Computed values

Within r2SCAN meta-GGA, Na3Ta2NbN6 [C2/m] is found to have a mean Bader charge (Na) of 0.85 e, a mean Bader charge (Ta) of 2.61 e, a mean Bader charge (Nb) of 2.46 e and a mean Bader charge (N) of -1.70 e.
Within r²SCAN+rVV10, triclinic C15H8O7S [P-1] is found to have a mean Bader charge (C) of 0.26 e, a mean Bader charge (H) of 0.09 e, a mean Bader charge (O) of -1.24 e and a mean Bader charge (S) of 3.95 e.
Within r²SCAN+rVV10, rhombohedral Tl3Bi3PaSe8 [R-3m] is found to have a mean Bader charge (Tl) of 0.57 e, a mean Bader charge (Bi) of 1.16 e, a mean Bader charge (Pa) of 2.08 e and a mean Bader charge (Se) of -0.91 e.
tetragonal TaVPt14 [P4/mmm] was studied in r2SCAN meta-GGA, where its mean Bader charge (Ta) equals 1.89 e, its mean Bader charge (V) equals 1.45 e and its mean Bader charge (Pt) equals -0.24 e.
Within r2SCAN meta-GGA, trigonal Ru6Cu3Sb8 [P-3m1] is found to have a mean Bader charge (Ru) of -0.43 e, a mean Bader charge (Cu) of 0.12 e and a mean Bader charge (Sb) of 0.28 e.
Within r2SCAN meta-GGA, hexagonal MgPt2B [P6_222] is found to have a mean Bader charge (Mg) of 1.68 e, a mean Bader charge (Pt) of -1.06 e and a mean Bader charge (B) of 0.45 e.
cubic Ca3Pd4Al4 [I-43m] was studied in r2SCAN meta-GGA, where its mean Bader charge (Ca) equals 1.41 e, its mean Bader charge (Pd) equals -2.50 e and its mean Bader charge (Al) equals 1.45 e.
cubic LiAg2Al [Fm-3m] was studied in r2SCAN meta-GGA, where its mean Bader charge (Li) equals 0.85 e, its mean Bader charge (Ag) equals -0.96 e and its mean Bader charge (Al) equals 1.07 e.
Within r2SCAN meta-GGA, tetragonal Hf2GaSb3 [P-4m2] is found to have a mean Bader charge (Hf) of 1.47 e, a mean Bader charge (Ga) of -0.34 e and a mean Bader charge (Sb) of -0.87 e.
orthorhombic BaSr2Pt [Cmcm] was studied in r²SCAN+rVV10, where its mean Bader charge (Ba) equals 0.74 e, its mean Bader charge (Sr) equals 0.81 e and its mean Bader charge (Pt) equals -2.37 e.
HfTiAs2 [P-6m2] was studied in r2SCAN meta-GGA, where its mean Bader charge (Hf) equals 1.69 e, its mean Bader charge (Ti) equals 1.45 e and its mean Bader charge (As) equals -1.57 e.
Within r2SCAN meta-GGA, monoclinic GeO2 (germanium(IV) oxide) [C2] is found to have a mean Bader charge (Ge) of 2.55 e and a mean Bader charge (O) of -1.28 e.
LiBaAuS2 [P2/c] was studied in r²SCAN+rVV10, where its mean Bader charge (Li) equals 0.90 e, its mean Bader charge (Ba) equals 1.48 e, its mean Bader charge (Au) equals -0.12 e and its mean Bader charge (S) equals -1.13 e.
monoclinic Yb2YSbO6 [P2_1/c] was studied in r2SCAN meta-GGA, where its mean Bader charge (Yb) equals 1.69 e, its mean Bader charge (Y) equals 2.17 e, its mean Bader charge (Sb) equals 2.90 e and its mean Bader charge (O) equals -1.41 e.
Within r2SCAN meta-GGA, monoclinic KNaAs2O6 [C2/c] is found to have a mean Bader charge (K) of 0.87 e, a mean Bader charge (Na) of 0.91 e, a mean Bader charge (As) of 2.77 e and a mean Bader charge (O) of -1.22 e.
tetragonal YAu2Sb [I4/mmm] was studied in r2SCAN meta-GGA, where its mean Bader charge (Y) equals 1.77 e, its mean Bader charge (Au) equals -0.75 e and its mean Bader charge (Sb) equals -0.27 e.
tetragonal Ag3AsSe4 [I-42m] was studied in r²SCAN+rVV10, where its mean Bader charge (Ag) equals 0.34 e, its mean Bader charge (As) equals 0.65 e and its mean Bader charge (Se) equals -0.42 e.
monoclinic La4C7 [P2_1/c] was studied in r2SCAN meta-GGA, where its mean Bader charge (La) equals 1.78 e and its mean Bader charge (C) equals -1.02 e.
Within r2SCAN meta-GGA, trigonal LiBaCuF6 [P312] is found to have a mean Bader charge (Li) of 0.92 e, a mean Bader charge (Ba) of 1.77 e, a mean Bader charge (Cu) of 1.76 e and a mean Bader charge (F) of -0.74 e.
Within r²SCAN+U+rVV10, triclinic PbFeBrCl4 [P-1] is found to have a mean Bader charge (Pb) of 1.30 e, a mean Bader charge (Fe) of 1.62 e, a mean Bader charge (Br) of -0.53 e and a mean Bader charge (Cl) of -0.60 e.
Within r2SCAN meta-GGA, orthorhombic Zr2Rh3Ga9 [Cmcm] is found to have a mean Bader charge (Zr) of 1.47 e, a mean Bader charge (Rh) of -1.12 e and a mean Bader charge (Ga) of 0.05 e.
Within r2SCAN meta-GGA, La5Ni2Zn [I4/mcm] is found to have a mean Bader charge (La) of 0.88 e, a mean Bader charge (Ni) of -1.43 e and a mean Bader charge (Zn) of -1.51 e.
Within r2SCAN meta-GGA, rhombohedral Ba2Pd6AsP [R-3m] is found to have a mean Bader charge (Ba) of 1.33 e, a mean Bader charge (Pd) of -0.36 e, a mean Bader charge (As) of -0.31 e and a mean Bader charge (P) of -0.19 e.
Within r²SCAN+rVV10, tetragonal Au2SiTe4 [I-42m] is found to have a mean Bader charge (Au) of -0.28 e, a mean Bader charge (Si) of 0.78 e and a mean Bader charge (Te) of -0.06 e.